Computed values

Sc2Mg2Zr (I4/mmm)
functional: DFT (r2SCAN)
unit cell volume: 235.0 Å³
number of atoms in the cell: 10
volume per atom: 23.50 Å³

ThNi intermetallic (#62)
functional: r2SCAN+rVV10
unit cell volume: 337.1 Å³
number of atoms in the cell: 16

Sc4Pd2Pt3 intermetallic (#12)
functional: DFT (r2SCAN)
unit cell volume: 312.1 Å³
number of atoms in the cell: 18
volume per atom: 17.34 Å³

PbSO (P21212)
functional: SCAN+rVV10
unit cell volume (Z = 4): 250.4 Å³

Al5Si (aluminum silicide) (#189)
functional: MS0
unit cell volume: 96.82 Å³
number of atoms in the cell: 6
volume per atom: 16.14 Å³

HfSnSi2O8 (P2)
functional: DFT (PBE)
unit cell volume (12 atoms): 135.4 Å³
volume per atom: 11.29 Å³

KCuO (potassium copper oxide) (#139)
functional: DFT (r2SCAN)
unit cell volume: 469.2 Å³
number of formula units Z: 8

In2AlGaSbAs3 (#8)
functional: PET-OMat-S (machine-learned potential)
unit cell volume: 449.8 Å³
number of formula units Z: 2

TiIrZnCu intermetallic (#216)
functional: vdW-DF2
unit cell volume: 241.4 Å³
number of formula units Z: 4

EuF3 (europium fluoride) (#176)
functional: DFT (r2SCAN)
unit cell volume (8 atoms): 114.9 Å³

YAl3N4 (yttrium aluminum nitride) (#47)
functional: r2SCAN+rVV10
unit cell volume: 80.13 Å³
number of formula units Z: 1

Rb3BaPu2O9 (rubidium barium plutonium oxide) (#8)
functional: DFT (r2SCAN)
unit cell volume: 533.1 Å³
number of atoms in the cell: 30
volume per atom: 17.77 Å³

PdNiSb4 (palladium nickel antimonide) (#14)
functional: r2SCAN+rVV10
unit cell volume: 258.5 Å³
number of formula units Z: 2

wurtzite HgSe (#186)
functional: DFT (PBE)
unit cell volume (Z = 2): 123.1 Å³

GeO2 (Fm-3m)
functional: rev-vdW-DF2
unit cell volume: 110.9 Å³
number of formula units Z: 4

TiSiO4 (#31)
functional: DFT (PBEsol)
unit cell volume: 109.2 Å³
number of formula units Z: 2
volume per atom: 9.101 Å³

V3W5Cu2 (R-3m)
functional: DFT (r2SCAN)
unit cell volume (hexagonal axes, Z = 3): 437.1 Å³

Ca11MgSb9 (calcium magnesium antimonide) (#45)
functional: r2SCAN+rVV10
unit cell volume: 2464 Å³
number of formula units Z: 4

CuAl3As2Se2 (#115)
functional: hybrid DFT (HSE06)
unit cell volume: 178.9 Å³
number of atoms in the cell: 8

Zr4AlN3 (zirconium aluminum nitride) (#194)
functional: DFT (PBEsol)
unit cell volume: 222.9 Å³
number of formula units Z: 2

KBiF4 (potassium bismuth fluoride) (#123)
functional: DFT (r2SCAN)
unit cell volume: 98.16 Å³
number of atoms in the cell: 6

ScAuC (scandium gold carbide) (#186)
functional: PET-OMat-S (machine-learned potential)
unit cell volume (6 atoms): 91.95 Å³

Ag2PtSn (F-43m)
functional: MACE-MPA-0 (machine-learned potential)
unit cell volume (Z = 4): 292.5 Å³

HfZr3O (hafnium zirconium oxide) (#146)
functional: r2SCAN+rVV10
unit cell volume (hexagonal axes): 842.9 Å³
number of atoms in the cell: 45
volume per atom: 18.73 Å³

Ge3SeTe2 (#156)
functional: DFT (PBEsol)
unit cell volume (6 atoms): 147.9 Å³

Ta8Ni intermetallic (#139)
functional: DFT (r2SCAN)
unit cell volume (Z = 2): 310.0 Å³

Ba4PdPt intermetallic (#15)
functional: r2SCAN+rVV10
unit cell volume: 1052 Å³
number of atoms in the cell: 24

GeScSbS4 (#119)
functional: PET-OMAD-S (machine-learned potential)
unit cell volume: 297.7 Å³
number of formula units Z: 2

SnGeTe2 (#160)
functional: r2SCAN+rVV10
unit cell volume (hexagonal axes, 12 atoms): 374.6 Å³
volume per atom: 31.22 Å³

Cs2TeBr4I2 (#139)
functional: PET-OMat-S (machine-learned potential)
unit cell volume: 789.4 Å³
number of formula units Z: 2
volume per atom: 43.86 Å³

KBaPSe4 (Pnma)
functional: r2SCAN+rVV10
unit cell volume (28 atoms): 865.2 Å³

Li2SrHg intermetallic (#225)
functional: DFT (r2SCAN)
unit cell volume: 383.5 Å³
number of atoms in the cell: 16